Calculated properties

With r2SCAN+rVV10 with HSE06 band edges, we obtain for an interstitial H atom in orthorhombic CsAsSe2 (No. 61) (remark: further charges may be stable) an E(+1/−1) - E_VBM of 0.88 eV and an E_CBM - E(+1/−1) of 1.12 eV.
Calculations on rhombohedral B5PAsSb3 (No. 160) (+0.75% (10-10) biaxial strain) with CHGNet 0.3.0 (machine-learned potential) yield a lowest optical phonon frequency at Γ (imaginary shown as negative) of 46.87 cm-1.
Calculations on rhombohedral LuTlTe2 (No. 166) with optB88-vdW yield a volume per atom of 34.3 A^3/atom.
With r2SCAN, an upper bound, we obtain for monoclinic Bi8WMo2TeO24 (No. 4) an energy gain from the polar distortion of 6.7 meV per atom and a polarization switching barrier of 19.4 meV per atom.
Calculations on rhombohedral SnP3 (No. 166) with DFT (r2SCAN) yield a ΔH_f of -0.03 eV/atom.
With r2SCAN+rVV10, we obtain for tetragonal BaMgBr4 (No. 88) an energy above hull (E_hull) of 49 meV per atom, a cohesive energy E_c of 3.75 eV/atom and a density ρ of 4.01 g/cm^3.
Calculations on tetragonal Ta2MoRh (No. 123) with DFT (r2SCAN) yield a volume per atom of 16.3 A^3/atom.
Calculations on monoclinic C7H5Cl6OSb (No. 11) with r2SCAN+rVV10 yield an O quadrupolar coupling magnitude of 7.53 MHz and an O NQR frequency ν_NQR (highest line) of 2.09 MHz.
With r2SCAN+rVV10, we obtain for BiAuSe2 (R-3m) an in-plane (ab) electron effective mass of 0.16 m_e and an effective electron mass in the c direction of 3.4 m_e.
With r2SCAN + SOC, we obtain for electrons as charge carriers in tetragonal Cd2SnSiAs4 (No. 121) (remark: The undoped crystal's own electrons and holes change the coefficient by 10 μV/K or more up to 10¹⁹ per cm³ at 300 K, up to 10¹⁹ at 600 K and up to 10²⁰ at 900 K, and the second set's often at heavier doping and lower temperature too. Those values hang on the gap, and on giving electrons and holes the same relaxation time. r2SCAN usually makes a gap too narrow) a thermoelectric power (TEP) at 900 K with doping of 1e+18 per cubic centimetre of -41 μV K⁻¹, a thermoelectric power (TEP) at 900 K with doping of 1e+19 per cubic centimetre of -53 μV K⁻¹ and a thermoelectric power (TEP) at 900 K with doping of 1e+20 per cubic centimetre of -111 μV K⁻¹.
Calculations on stannite Cu2HgGeS4 with r2SCAN + SOC (remark: The undoped crystal's own electrons and holes change the coefficient by 10 μV/K or more up to 10¹⁹ per cm³ at 600 K and up to 10²⁰ at 900 K, and the second set's often at heavier doping and lower temperature too. Those values, of which some even have their sign reversed, hang on the gap, and on giving electrons and holes the same relaxation time. r2SCAN usually makes a gap too narrow. HSE06 gives these bands a gap of 1.09 eV) yield an electrical conductivity per relaxation time σ/τ of the undoped material at room temperature of 0.0051 ×10¹⁸ per Ω m s, an electrical conductivity per relaxation time σ/τ of the undoped material at 600 K of 0.25 ×10¹⁸ per Ω m s and an electrical conductivity per relaxation time σ/τ of the undoped material at 900 K of 1.1 ×10¹⁸ per Ω m s.
Calculations on Sc2AuZn (P4/mmm) with DFT (r2SCAN) yield a closest Sc–Zn contact distance of 2.89 angstrom and a closest Sc–Au contact distance of 2.92 angstrom.
With DFT (r2SCAN), we obtain for FeIrAs4 (P2/m) a ΔH_f of -0.30 eV/atom.
Calculations on tetragonal La5PdAg4 (No. 123) with DFT (r2SCAN) yield a bare intraband plasma frequency ħω_p of 4.54 eV, a lowest bare plasma energy over all polarisations of 4.28 eV, a lowest volume plasmon energy E_p of 10.67 eV, a negative of the ratio of the real to the imaginary part of the permittivity at 633 nm of 0.09, a solar absorptance of an opaque sample of 42 % and a daylight transmittance of a 10 nm film of 32 %.
With DFT (r2SCAN), we obtain for orthorhombic YPd (No. 62) an elastic constant C11 of 107 GPa, an elastic constant C12 of 77.5 GPa, an elastic constant C13 of 62.2 GPa, an elastic constant C22 of 126 GPa, an elastic constant C23 of 87.5 GPa and an elastic constant C33 of 131 GPa.
Calculations on monoclinic Y2NiCoO6 (No. 14) with r2SCAN+U yield a conduction-band density-of-states effective mass of 3.4 m_e, a CB effective density of states at room temperature of 1.6e+20 cm⁻³, an energy offset of the next same-spin conduction band of 0.00 eV, an energy of the opposite-spin conduction band minimum above the CBM of 0.53 eV, a hole effective mass m_h* of 1.1 m_e and a m_dh* of 1.1 m_e.
With r2SCAN+U, we obtain for trigonal Ba2NiFe10Sn2O22 (No. 164) a conduction-band density-of-states effective mass of 4.7 m_e, a CB effective density of states at room temperature of 2.5e+20 cm⁻³, an energy offset of the next same-spin conduction band of 0.00 eV, an energy of the opposite-spin conduction band minimum above the CBM of 0.55 eV, a hole effective mass m_h* of 2.8 m_e and a m_dh* of 3.6 m_e.
With r2SCAN+rVV10 with HSE06 band edges, we obtain for Mg(OH)2 on GeS a conduction band discontinuity ΔE_c (positive if higher in the top layer) of 2.01 eV.
With r2SCAN+rVV10 with HSE06 band edges, we obtain for a Eu substitutional on Cd in orthorhombic ordered CdSe0.75S0.25 (No. 31) (4b (0.24 0.67 0.0), allowed μ_i giving the lowest defect E_form) a ΔH_f (E_F = E_VBM + E_g/2) of 1.16 eV.
Calculations on tetragonal LiY(BH4)4 (No. 111) with r2SCAN+rVV10 yield a volume per atom of 9.4 A^3/atom.
With DFT (r2SCAN), we obtain for WRuAl (Cmcm) an interband contribution to ε_2 at 3 eV of 18 and an interband contribution to ε_2 at 5 eV of 14.
Calculations on orthorhombic Ca5Al2Bi6 (No. 55) with r2SCAN+rVV10 yield an elastic constant C11 of 60.9 GPa, an elastic constant C12 of 19.3 GPa, an elastic constant C13 of 29.3 GPa, an elastic constant C22 of 69.4 GPa, an elastic constant C23 of 22.3 GPa and an elastic constant C33 of 75.6 GPa.
Calculations on Na2BiCrF8 (Cmmm) with r2SCAN+U shifted to the HSE06 gap yield a refractive index n (λ → ∞) of 1.53, an electronic contribution to the dielectric constant of 2.35, a n(589 nm) of 1.55, a long-wavelength birefringence of 0.067, a Δn at 589 nm of 0.069 and a V-number of 49.
With DFT (r2SCAN), we obtain for orthorhombic SrPdCu2Ga (No. 44) a ΔH_f of -0.32 eV/atom.